According to r2SCAN meta-GGA, orthorhombic antiperovskite Ca3GeO (Pnma) has an ε_inf of 13.0, an ionic contribution to the dielectric constant of 16.2, an optical refractive index of 3.60, a birefringence Δn of 0.012, a reflectance in the transparent region below the gap of 0.319 and an optical polarizability of 19.9 Å³ per formula unit.
At the r2SCAN meta-GGA level, tetragonal GdFe2GeP (I4mm) shows a ρλ along the worst axis of 43.2 ×10⁻¹⁶ Ω m².
According to r²SCAN+rVV10, Cu(HSeO3)2·2H2O (P21/c) has a ΔHf of -0.95 eV per atom.
According to r²SCAN+rVV10, orthorhombic Sr2MgAs2 (Ibam) has a NN Mg–As separation of 2.65 Å and a NN Sr–As separation of 3.11 Å.
At the r2SCAN meta-GGA level, a (110) slab of tetragonal Ca4BiPO (I4mm) (half a layer of Ca termination above Ca2BiPO) shows a shift of the outer Ca atoms toward the vacuum, relative to the slab midplane of -0.30 Å.
At the r²SCAN + SOC level, tetragonal Ni8Pt (I4/mmm) shows a local orbital moment on Pt for spin quantisation along the a axis of 0.102 μ_B.
At the r2SCAN meta-GGA level, orthorhombic FeNi3B2 (Fmm2) shows an unscreened Drude plasma frequency ħω_p of 4.14 eV, an unscreened plasma energy (minimum over polarisation directions) of 3.94 eV, an energy of the lowest-lying plasmon of 23.34 eV, a solar absorptance at zero transmittance of 41 %, a visible light transmission (VLT) through a 10 nm film of 21 % and a bandwidth of hyperbolic dispersion of 0.00 eV.
At the r²SCAN+rVV10 level, monoclinic CsTl2SF (P2_1/m) shows a distance to the convex hull of 58 meV atom⁻¹, an atomisation energy per atom of 3.25 eV per atom, a ρ of 6.53 g cm⁻³ and a formation energy with SOC of -1.319 eV per atom.
According to r2SCAN meta-GGA, a tantalum-on-scandium substitution (Ta_Sc) (site 1 of 3) in monoclinic Sc4InBiO (P2_1/m) (1 out of 16) has an average DOS within approximately ±0.4 eV of the Fermi level of 0.730 states/eV per atom.
At the HSE06 + SOC level, holes in Hf2TlC (P63/mmc) shows a S at carrier concentration 1e+21 cm⁻³ and T = 600 K of 9 uV/K.
According to r2SCAN meta-GGA, orthorhombic La2Pd3Zn2 (Cmcm) has a mean atoms-in-molecules (AIM) charge on La of 1.52 e, a mean atoms-in-molecules (AIM) charge on Pd of -1.03 e and a mean atoms-in-molecules (AIM) charge on Zn of 0.02 e.
At the HSE06 + SOC level, positive charge carriers (holes) in beta-LiAsSe2 shows a S at carrier concentration 1e+18 cm⁻³ and T = 600 K of 666 uV/K, a S at carrier concentration 1e+19 cm⁻³ and T = 600 K of 468 uV/K, a S at carrier concentration 1e+20 cm⁻³ and T = 600 K of 275 uV/K and a S at carrier concentration 1e+21 cm⁻³ and T = 600 K of 108 uV/K.
At the r2SCAN meta-GGA level, rhombohedral ordered Zr0.5Ti0.5N (R-3m) shows an αV/3 at room temperature of 7.4 ×10⁻⁶ K⁻¹, a mean αL (300–1000 K) of 8.8 ×10⁻⁶ K⁻¹, a fully quasi-harmonic thermal expansion coefficient at room temperature of 7.7 ×10⁻⁶ K⁻¹, an electronic contribution to the CTE of 0.1 ×10⁻⁶ K⁻¹, a thermodynamic Gruneisen parameter (300 K) of 1.94 and a (∂P/∂T)_V at room temperature of 5.8 MPa/K.
According to r²SCAN+U, monoclinic K2VF5·H2O (C2/c) (remark: has imaginary modes; without LO-TO splitting) has a highest optical phonon frequency at Γ of 3354 1/cm.
At the r²SCAN with HSE06 band edges level, Tm on Mg's site in MgO (Fm-3m) (remark: further charges may be stable; 4f levels left out) shows an ε(+/0) − Ev of 6.39 eV and an Ec − ε(+/0) of 0.15 eV.
According to DD-RSH-CAM, a missing cadmium atom (v_Cd) in rhombohedral CdInPS (R3m) (remark: further charges may be stable) has an ε(2+/-) − Ev of 0.41 eV, an Ec − ε(2+/-) of 1.37 eV, an ε(-/2-) − Ev of 1.06 eV and an Ec − ε(-/2-) of 0.72 eV.
At the r²SCAN+rVV10 level, triclinic C12H12N2Te2 (P-1) shows an elastic modulus c45 of -3.5 GPa, an elastic modulus c46 of -1.1 GPa and an elastic modulus c56 of 1.2 GPa.
According to r2SCAN meta-GGA, AgZn6Al2 (C2/m) has a shear modulus G of 34.6 GPa, an elastic modulus of 88.9 GPa, a Poisson's ratio of 0.29, a ρ of 6.36 g cm⁻³, a bulk modulus of 52.6 GPa and a universal elastic anisotropy (AU) of 5.6.
According to r²SCAN+U, FeGeF6 (P-1) (at 600 K) has a grain-interior phonon thermal conductivity parallel to a at 100 nm grain size of 2.1 W/(m·K), a κL ∥ b (within one 100 nm grain) of 2.0 W/(m·K) and an intragrain lattice thermal conductivity along c for a grain size of 100 nm of 2.3 W/(m·K).
According to r²SCAN+rVV10, monoclinic C10H22Br2N2 (C2/c) has a rate of change of the band gap with pressure of 131 meV/GPa, a calculated bandgap volume deformation potential αV of -1.60 eV, a calculated direct band gap deformation potential ∂Eg,dir/∂ln V of -1.68 eV and a bulk modulus of 12.2 GPa.
At the r²SCAN+rVV10 with HSE06 band edges level, S on Bi's site in Bi2TeS2 (R3m) (site 3a at 0 0 0) shows an ε(+/0) − Ev of 0.70 eV, an Ec − ε(+/0) of 0.46 eV, an ε(0/-) − Ev of 0.71 eV and an Ec − ε(0/-) of 0.45 eV.
According to r²SCAN+U, a neutral missing barium atom (Va_Ba) in fresnoite-type Ba2VSi2O8 (μ_Ba at the Ba-rich limit) has a formation energy of 7.36 eV.
According to HSE06 hybrid DFT, Sr2Al2GeO7 (P21) has a calculated VBM–CBM gap of 5.38 eV.
According to r2SCAN meta-GGA, a (101) slab of tetragonal BaMg2Ge2 (I4/mmm) (Ba termination above Mg) has a work function of 2.05 eV.